Computed values

| compound | space group | theory | result |
|---|---|---|---|
| La2NiBi4 | P-4m2, no. 115 | r2SCAN+rVV10 | La 5d orbital occupancy per atom 2.2; La 4f orbital occupancy per atom 0.2; La 4f-band center vs. EF (occupied states) -1.33 eV; Ni 3d orbital occupancy per atom 8.9; Ni 3d-band center vs. EF (occupied states) -1.66 eV; Bi 6s orbital occupancy per atom 1.7 |
| Rb2BaHgCl6 | P2_1/c, no. 14 | r2SCAN+rVV10 | Cl 3p orbital occupancy per atom 5.7; centroid of the occupied Cl 3p PDOS (E_VBM = 0) -1.11 eV |
| Sr2MgAu3In4 | P-4m2, no. 115 | DFT (r2SCAN) | Au 5d orbital occupancy per atom 9.7; Au 5d-band center vs. EF (occupied states) -4.76 eV; In 5s orbital occupancy per atom 1.4; In 5s-band center vs. EF (occupied states) -5.56 eV; In 5p orbital occupancy per atom 2.6; In 5p-band center vs. EF (occupied states) -2.46 eV |
| Y3TeSe2 | P-3m1, no. 164 | r2SCAN+rVV10 | Y 4d orbital occupancy per atom 2.2; Te 5s orbital occupancy per atom 1.6; Te 5s-band center vs. EF (occupied states) -12.94 eV; Te 5p orbital occupancy per atom 4.5; Te 5p-band center vs. EF (occupied states) -4.55 eV; Se 4p orbital occupancy per atom 4.6 |
| CuZn2WO6 | P21/c | r2SCAN+U | Cu 3d orbital occupancy per atom 9.2; centroid of the occupied Cu 3d PDOS (E_VBM = 0) -3.30 eV; Zn 3d orbital occupancy per atom 9.9; centroid of the occupied Zn 3d PDOS (E_VBM = 0) -4.46 eV; W 5d orbital occupancy per atom 3.0; centroid of the occupied W 5d PDOS (E_VBM = 0) -4.57 eV |
| LiUO2(BO3) | P21/c | DFT (r2SCAN) | O 2p orbital occupancy per atom 4.6; centroid of the occupied O 2p PDOS (E_VBM = 0) -2.53 eV |
| Ag3CrF7 | Cmmm, no. 65 | r2SCAN+U | Ag 4d orbital occupancy per atom 9.7; Ag 4d-band center vs. EF (occupied states) -1.64 eV; Cr 3d orbital occupancy per atom 3.8; Cr 3d-band center vs. EF (occupied states) -2.97 eV; F 2p orbital occupancy per atom 5.7; F 2p-band center vs. EF (occupied states) -4.51 eV |
| EuPdPb2 | Cmcm, no. 63 | DFT (r2SCAN) | Eu 5d orbital occupancy per atom 1.5; Eu 5d-band center vs. EF (occupied states) -3.14 eV; Eu 4f orbital occupancy per atom 6.9; Eu 4f-band center vs. EF (occupied states) -0.36 eV; Pd 4d orbital occupancy per atom 9.3; Pd 4d-band center vs. EF (occupied states) -3.07 eV |
| Sr3Y3ScS8 | R-3m, no. 166 | DFT (r2SCAN) | Y 4d orbital occupancy per atom 1.9; Sc 3d orbital occupancy per atom 1.6; S 3p orbital occupancy per atom 5.0; S 3p-band center vs. EF (occupied states) -4.57 eV |
| YCo2NiB | P4/mmm, no. 123 | DFT (r2SCAN) | B 2p orbital occupancy per atom 2.9; B 2p-band center vs. EF (occupied states) -4.14 eV |
| Ca2Au4Zn3Ge | P-4m2, no. 115 | DFT (r2SCAN) | Ge 4p orbital occupancy per atom 3.6; Ge 4p-band center vs. EF (occupied states) -3.27 eV |
| Sc3InB4 | Pmmm | DFT (r2SCAN) | B 2p orbital occupancy per atom 2.6; B 2p-band center vs. EF (occupied states) -3.63 eV |
| La2Pd6BSb | R-3m | DFT (r2SCAN) | B 2p orbital occupancy per atom 2.5; B 2p-band center vs. EF (occupied states) -4.50 eV; Sb 5s orbital occupancy per atom 1.5; Sb 5s-band center vs. EF (occupied states) -10.22 eV; Sb 5p orbital occupancy per atom 3.6; Sb 5p-band center vs. EF (occupied states) -3.37 eV |
| SrBi(BF4)F6 | P21/c | DFT (r2SCAN) | Bi 6s orbital occupancy per atom 0.9; centroid of the occupied Bi 6s PDOS (E_VBM = 0) -7.82 eV; Bi 6p orbital occupancy per atom 0.8; centroid of the occupied Bi 6p PDOS (E_VBM = 0) -3.38 eV; B 2p orbital occupancy per atom 0.8; centroid of the occupied B 2p PDOS (E_VBM = 0) -4.13 eV |
| ScNiAs | Pnma, no. 62 | DFT (r2SCAN) | Sc 3d orbital occupancy per atom 2.0; Sc 3d-band center vs. EF (occupied states) -2.84 eV; Ni 3d orbital occupancy per atom 8.9; Ni 3d-band center vs. EF (occupied states) -2.24 eV; As 4s orbital occupancy per atom 1.5; As 4s-band center vs. EF (occupied states) -12.41 eV |
| Mn7(PO4)6 | P-1, no. 2 | r2SCAN+U | Mn 3d orbital occupancy per atom 5.0; centroid of the occupied Mn 3d PDOS (E_VBM = 0) -3.26 eV; P 3p orbital occupancy per atom 1.0; centroid of the occupied P 3p PDOS (E_VBM = 0) -6.28 eV; O 2p orbital occupancy per atom 5.1; centroid of the occupied O 2p PDOS (E_VBM = 0) -4.11 eV |